Tl2AgAsCl6 (space group No. 87) was studied in r²SCAN+rVV10, where its energy above the convex hull equals 13 meV atom⁻¹, its cohesive energy per atom equals 2.86 eV per atom, its ρ_calc equals 5.14 g/cm3 and its formation enthalpy with spin-orbit coupling equals -0.937 eV per atom. Ca6Zn5Ge (space group No. 65) was studied in r2SCAN, where its density of states at the Fermi energy equals 0.46 per eV per atom. Within r²SCAN with HSE06 band edges, F incorporated on the O sublattice in tetragonal scheelite BiVO4 (space group No. 88) (in the growth regime where the defect forms most readily) (remark: further charges may be stable) is found to have a formation energy E_f of the defect with charge +1 for a Fermi level at the top of the valence band of -1.80 eV and a formation energy E_f of the defect with charge 0 for a Fermi level at the top of the valence band of 0.39 eV. LiAg3HfTe4 (space group No. 215) was studied in r²SCAN+rVV10, where its energy above the convex hull equals 37 meV atom⁻¹, its cohesive energy per atom equals 3.62 eV per atom, its ρ_calc equals 6.34 g/cm3 and its formation enthalpy with spin-orbit coupling equals -0.521 eV per atom. Within r2SCAN, KNaCrO4 (space group No. 156) is found to have an energy above the convex hull of 18 meV atom⁻¹, a cohesive energy per atom of 4.49 eV per atom and a ρ_calc of 2.80 g/cm3. Within r2SCAN, TiSi (space group Cmcm) (elements: metals) is found to have a lowest antisite pair formation energy of 4.95 eV. Within r²SCAN+U shifted to the HSE06 gap, MnSc2UO8 (space group No. 65) is found to have a n(0) of 2.27, a high-frequency dielectric constant of 5.17, a refractive index at 589 nm of 2.38, an optical anisotropy Δn in the long-wavelength limit of 0.283, a birefringence Δn at 589 nm of 0.325 and an Abbe's number of 16. La4Sb3As (space group Cmmm) was studied in r²SCAN+rVV10, where its La 5d partial density of states at the Fermi level per eV per La atom equals 0.052, its La 4f partial density of states at the Fermi level per eV per La atom equals 0.016, its Sb 5s partial density of states at the Fermi level per eV per Sb atom equals 0.00, its Sb 5p partial density of states at the Fermi level per eV per Sb atom equals 0.066, its As 4s partial density of states at the Fermi level per eV per As atom equals 0.00 and its As 4p partial density of states at the Fermi level per eV per As atom equals 0.045. Within r²SCAN+rVV10, Sn3BiAs4 (space group No. 65) (remark: metallic, and in good metals electrons carry most of the heat) is found to have a B/G of 1.87, a longitudinal wave velocity of 4.13 km s⁻¹, a speed of sound (transverse waves) of 2.31 km s⁻¹, a mean sound velocity vm of 2.57 km s⁻¹, a Debye temperature of 264 K and a theoretical minimum κL of 0.58 W m-1 K-1. The Ba 3d5/2 core level of Ba2H3Br (space group P-3m1) was studied in HSE06, where its binding energy below the valence band edge equals 775.68 eV. Within r²SCAN+rVV10, In2Te5 (space group No. 12) is found to have a principal EFG component Vzz at the In site of -8.22 ×10²¹ V/m², an EFG asymmetry parameter η at the In site of 0.30, a magnitude of CQ(In) of 154 MHz and a highest nuclear quadrupole resonance frequency of indium of 25.4 MHz. Within r²SCAN + spin-orbit coupling, MnCoSi (space group No. 189) is found to have a spin part of the magnetisation of 1.39 T. TlTh2(PO4)3 (space group No. 15) was studied in r2SCAN, where its average Bader volume per Tl atom equals 28.8 Å³, its average Bader volume per Th atom equals 16.9 Å³, its average Bader volume per P atom equals 2.8 Å³ and its average Bader volume per O atom equals 14.6 Å³. SrAcB12 (space group No. 225) was studied in r2SCAN, where its B–B nearest-neighbor distance equals 1.69 Å, its closest Ac–B contact distance equals 3.08 Å and its closest Sr–B contact distance equals 3.08 Å. Within HSE06, Sr4Hf3TiO12 (space group No. 2) is found to have a computed band-gap energy (incl. SOC) of 4.33 eV. Cl incorporated on the S sublattice in a sheet of TiS2 (on 1 of 24 sublattice sites) was studied in PBEsol, where its work function Φ equals 5.6 eV. La2Y3In (space group Cmmm) was studied in r2SCAN, where its 11 component of the elastic stiffness tensor in Voigt notation equals 73.2 GPa, its 12 component of the elastic stiffness tensor in Voigt notation equals 14.9 GPa, its 13 component of the elastic stiffness tensor in Voigt notation equals 30.4 GPa, its 22 component of the elastic stiffness tensor in Voigt notation equals 54.5 GPa, its 23 component of the elastic stiffness tensor in Voigt notation equals 27.2 GPa and its 33 component of the elastic stiffness tensor in Voigt notation equals 58.6 GPa. Within SCAN, B3N2As (space group No. 119) (+0.75% axial strain in the [110] direction) is found to have an elastic strain energy of 0.618 meV atom⁻¹ and a uniaxial stress (+ tensile, − compressive) of 3.508 GPa. TlCrO4Br (space group C2/m) was studied in r2SCAN, where its computed minimum direct energy gap equals 1.80 eV and its computed band-gap energy (incl. SOC) equals 1.73 eV. Rb2AuAgTe2 (space group C2/m) (on the lattice of Rb2AuAgSe2) was studied in HSE06, where its computed minimum direct energy gap equals 2.097 eV. A randomly substituted solid solution of Ba5V1.25Cr3.75O14 (space group No. 12) was studied in r²SCAN+U (remark: The cell didn't keep the structure that is given, since the atoms of one kind of site moved 0.09 Å together, so its values are those of a distorted form), where its V/N equals 14 Å3/atom. CoRh3Sb4 (space group No. 6) was studied in r2SCAN, where its average Bader volume per Co atom equals 12.9 Å³, its average Bader volume per Rh atom equals 17.9 Å³ and its average Bader volume per Sb atom equals 20.6 Å³. SrZr4(AsO4)6 (space group R-3) was studied in r2SCAN, where its compression modulus equals 48 GPa. Within r²SCAN+U, Li2Cu2O(SO4)2 (space group P42/m) is found to have an energy above the convex hull of 2 meV atom⁻¹ and a ρ_calc of 3.30 g/cm3.